First-principles data

compound	space group	measured	theory	result
calcium iron boride (CaFeB)	P4/nmm	-	r2SCAN+rVV10	magnetisation 0.23 T; spin polarisation at Fermi level -79 %
Y-Pt-Cu compound Y₈PtCu₂	C2/m	-	r²SCAN	magnetisation 0.025 T; spin polarisation at Fermi level -4 %
RbAgPuS3	P21/m	-	r2SCAN+rVV10	magnetisation 0.29 T
Ce2CoRu3	R-3m	-	r²SCAN	magnetisation 0.20 T; spin polarisation at Fermi level -49 %
NiPtRhO6	P-31c	-	r2SCAN+U	magnetisation 0.12 T; spin polarisation at Fermi level -100 %
YNbGe	P4/nmm	-	r²SCAN	magnetisation 0.13 T; spin polarisation at Fermi level 42 %
Y-Ru-Sn compound Y₆RuSn₂	P6̄2m	-	r²SCAN	magnetisation 0.048 T; spin polarisation at Fermi level 0.0 %
yttrium cobalt boride (Y₂Co₁₄B)	P4₂/mnm	saturation magnetisation = 1 T (293 K)	r²SCAN	magnetisation 1.19 T; spin polarisation at Fermi level -58 %
Eu3Co2H12	P-3m1	-	r²SCAN	magnetisation 1.45 T; spin polarisation at Fermi level 100 %
magnesium iron oxide (Mg₂FeO₄)	Fd3̄m	-	r2SCAN+U	magnetisation 0.64 T; spin polarisation at Fermi level 100 %
scandium tantalum oxide (ScTa₂O₆)	P321	-	r²SCAN	magnetisation 0.11 T; spin polarisation at Fermi level 62 %
rubidium barium chromium fluoride (Rb₂BaCr₃F₁₂)	R3̄m	-	r2SCAN+U	magnetisation 0.40 T; spin polarisation at Fermi level 100 %
lithium europium yttrium fluoride (Li₂EuYF₈)	I4̄	-	r²SCAN	magnetisation 0.48 T
iron nickel palladium nitride (Fe₂NiPdN)	P4/mmm	-	r²SCAN	magnetisation 1.37 T; spin polarisation at Fermi level -73 %
sodium manganese indium sulfide (Na₂MnInS₄)	P2/m	-	r²SCAN	magnetisation 0.29 T; spin polarisation at Fermi level 100 %
bismuth nickel cobalt oxide (Bi₂NiCoO₆)	P2₁/c	-	r2SCAN+U	magnetisation 0.13 T; spin polarisation at Fermi level 32 %
VO(H2PO2)2·H2O	C2/c	-	r2SCAN+U+rVV10	magnetisation 0.078 T
H₂O₅V₂	C2/m	-	r2SCAN+U+rVV10	magnetisation 0.27 T
barium manganese fluoride (Ba₂Mn₂F₁₁)	P3₂	-	r2SCAN+U	magnetisation 0.37 T
lanthanum tin bismuth oxide (La₄SnBiO)	Cmcm	-	r2SCAN+rVV10	magnetisation 0.12 T; spin polarisation at Fermi level 29 %
Hf-W-Fe compound HfW₃Fe₈	P3m1	-	r²SCAN	magnetisation 1.44 T; spin polarisation at Fermi level 39 %
rubidium thallium uranium bromide (RbTlUBr₆)	P3̄1c	-	r2SCAN+U	magnetisation 0.061 T
Sc-Fe-Ru compound Sc₂FeRu₃	R3̄m	-	r²SCAN	magnetisation 0.26 T; spin polarisation at Fermi level -23 %
manganese rhodium sulfide (MnRh₅S₈)	F4̄3m	-	r²SCAN	magnetisation 0.095 T
cesium iron palladium fluoride (CsFePdF₆)	P312	-	r2SCAN+U	magnetisation 0.20 T
Ba-Pt-Al compound Ba₂Pt₂Al	R3̄m	-	r2SCAN+rVV10	magnetisation 0.051 T; spin polarisation at Fermi level 12 %
cobalt manganese vanadium oxide (CoMnV₄O₁₂)	P1	-	r2SCAN+U	magnetisation 0.38 T
Nb-Ni-Pt compound NbNiPt₅	P4/mmm	-	r²SCAN	magnetisation 0.19 T; spin polarisation at Fermi level -23 %
Ba-Ag-Al compound Ba₂AgAl	R3m	-	r2SCAN+rVV10	magnetisation 0.014 T; spin polarisation at Fermi level 56 %
Ruddlesden–Popper O₇Sr₃V₂	I4/mmm	-	r²SCAN	magnetisation 0.16 T; spin polarisation at Fermi level 100 %
YMn2Se4	Cmcm	-	r²SCAN	magnetisation 0.68 T; spin polarisation at Fermi level 100 %
Ta-Mo-Cr compound Ta₄Mo₃Cr	P4/mmm	-	r²SCAN	magnetisation 0.064 T; spin polarisation at Fermi level -21 %